First-principles data

PtPdTi6 in Pm-3, +2.25% isotropic strain within the (110) plane; r²SCAN; lowest ω_opt(Γ) (< 0 if imaginary) 117.3 cm-1
AlZnBa2 in R3m; PET-MAD-S 1.6 (machine-learned potential); lowest ω_opt(Γ) (< 0 if imaginary) 52.67 cm-1